Computed values

Formula	Space group	Case	Theory	Remark	Result
LiSn(NH2)3	P21/c	-	r2SCAN+rVV10	-	mean Bader basin volume (Li) 3.2 Å³; mean Bader basin volume (Sn) 30.1 Å³; mean Bader basin volume (N) 18.3 Å³; mean Bader basin volume (H) 4.6 Å³
Rb3KCu4O4	Imm2	-	r²SCAN	-	highest zone-centre vibration of the computed cell 628.7 cm⁻¹; energy of mixing from KCuO and RbCuO in the Cmcm structure 4.226 meV/atom
ZnMo2O7	P21, monoclinic	Li(Zn) center, under the most favorable growth conditions for the defect	r2SCAN with HSE06 band edges	-	formation energy with Fermi level at valence band top (charge +1) 0.84 eV; formation energy with Fermi level at valence band top (charge 0) 1.96 eV; formation energy with Fermi level at valence band top (charge -1) 3.22 eV
a-Ge–Sb–Te (17 at.% Ge, 36 at.% Sb and 47 at.% Te)	-	-	r2SCAN+rVV10	a learned potential made the glass	density 5.818 g/cm³; Young's modulus 25.495 GPa; mean coordination 2.856; mean bond length 2.827 Å; formation energy 0.046 eV/atom
NaBiCd2Cl8	P2/m	-	HSE06	-	calculated least direct gap 4.18 eV; calculated band gap with spin-orbit coupling 3.29 eV; calculated least direct gap with spin-orbit coupling 3.42 eV
Cs2PaF7	C2/c, monoclinic	-	r²SCAN	-	highest polar longitudinal frequency 539 cm-1
Ag6AlF12	R-3, rhombohedral	-	r²SCAN	-	site moments (Ag) 0.32 μB
alpha-Bi2O2(SeO3)	Aem2	-	HSE06+D3	-	calculated band gap 4.13 eV